[r2SCAN with spin–orbit coupling] orthorhombic AIS (remark: The undoped crystal's own electrons and holes change the coefficient by 10 μV/K or more up to 10¹⁸ per cm³ at 900 K, and the second set's often at heavier doping and lower temperature too. Those values hang on the gap, and on giving electrons and holes the same relaxation time. r2SCAN usually makes a gap too narrow. HSE06 gives these bands a gap of 1.61 eV): S (undoped, τ ∝ 1/DOS, 600 K) = -783 μV K⁻¹, S (undoped, τ ∝ 1/DOS, 900 K) = -507 μV K⁻¹